DFT results

MgZnO2 [P4/mmm] by LDA (VWN) (remark: doubtful: it includes the strain energy of another functional's geometry) => MgO–ZnO mixing energy (Fm-3m endmembers as reference) -8.660 meV atom⁻¹
Zn<sub>2</sub>GeSe<sub>4</sub> [I-4] by r²SCAN+rVV10, with polar phonons by Feynman's polaron => effective mass of the large electron polaron 0.175 m₀
tetragonal SnZnNa<sub>2</sub>S<sub>4</sub> by r²SCAN+rVV10 (remark: without LO-TO splitting) => highest-frequency Γ mode without LO–TO splitting 363 cm^-1
La<sub>2</sub>LiSbO<sub>6</sub> [C2/m] by r²SCAN, of the electrons alone, at long wavelengths => refractive index (RI) 2.055, optical birefringence 0.062
BiCa<sub>4</sub>Br<sub>5</sub> [Cmmm] by r²SCAN+rVV10 => volume per atom 32.9 Å³ per atom
RhTcLi<sub>4</sub>Si<sub>2</sub> [R3m] by DFT-r2SCAN => mass density 4.46 g/cm3, cohesive energy per atom 3.86 eV/atom, DOS at the Fermi level 0.344 per eV per atom
BeNa<sub>2</sub>F<sub>4</sub> [I4/mmm] by r²SCAN0 => calculated minimum direct band gap 11.05 eV, mass density 3.22 g/cm3, decomposition energy ΔE<sub>d</sub> (compound minus competing phases) 152 meV atom⁻¹ [measured: BeNa2F4 (orthorhombic, Pnma): density 2.47 g/cm³ (298 K)]
B<sub>2</sub>O<sub>3</sub> [I-42d] by DFT-r2SCAN => magnetic moment 0.00 μ_B/atom
NaCl, at 6 GPa by GW (G0W0@PBEsol) => calculated smallest direct gap 8.680 eV [measured: NaCl (Fm-3m) at ambient pressure: band gap 9.0 eV (approximate, optical absorption)]
SnRh<sub>4</sub>Mn<sub>2</sub>Ge [P4/nmm] by DFT-r2SCAN => calculated band gap 0.00 eV
Ti3InN [Pm-3m] by DFT-r2SCAN => calculated band gap 0.00 eV
V<sub>2</sub>ZrO<sub>7</sub> [Pa-3], neutral O-site vacancy (v<sub>O</sub>) by DFT-r2SCAN => vacancy-induced Δμ<sub>tot</sub> 2 μ_B
ZnTlLiSe<sub>2</sub> [P3m1] by DFT-r2SCAN => formation energy per atom -0.88 eV/atom
TiMgN<sub>2</sub> [Pmmn] by a calculation of effective masses (r²SCAN on HSE06's structure, without spin-orbit coupling) (remark: or more) => maximum directional electron effective mass 50 m₀
BeCr3O6 [Pmn21] by DFT-HSE06 => magnetic moment 0.80 μ_B/atom
Ti<sub>2</sub>MnO<sub>4</sub> [I4<sub>1</sub>/a], u: 6.3, double counting: following, kelvin: 600 by PBEsol+DMFT at 600 K with U = 6.3 eV => smaller of the magnetic-ion shares of the valence and conduction band edge states in DMFT, taken as 0 when no gap exists or a wide band sets it 88 %
Pt<sub>3</sub>MnO<sub>7</sub> [R-3] by r²SCAN+U+rVV10 => calculated minimum direct band gap 1.72 eV
CsCl-type CaO by r²SCAN+rVV10 => mass density 3.85 g/cm3, decomposition energy ΔE<sub>d</sub> (compound minus competing phases) 461 meV atom⁻¹, cohesive energy per atom 5.35 eV/atom [measured: CaO (Fm-3m): cohesive energy 253.9 kcal/mol; CaO (cubic, Fm-3m): density 3.34 g/cm³ (298 K)]
CsIF<sub>2</sub> [R-3m] by r²SCAN+rVV10 => magnetic moment 0.00 μ_B/atom
BiGeSbO<sub>6</sub> [P312] by DFT-HSE06 => volume per atom 12.7 Å³ per atom
Mg2Ir5CuB2 [P4/mbm] by r²SCAN, from the optical spectrum => ω<sub>p</sub>,intra 4.97 eV
Ca2Mn5Ga3 [I4/mmm] by DFT-r2SCAN => decomposition energy ΔE<sub>d</sub> (compound minus competing phases) 3 meV atom⁻¹, DOS at the Fermi level 0.45 per eV per atom
RbI [I4/mcm] by rev-vdW-DF2 => magnetic moment 0.00 μ_B/atom
Ca2PbBi2O9 [R-3] by DFT-r2SCAN => mass density 6.95 g/cm3, decomposition energy ΔE<sub>d</sub> (compound minus competing phases) 23 meV atom⁻¹, cohesive energy per atom 4.30 eV/atom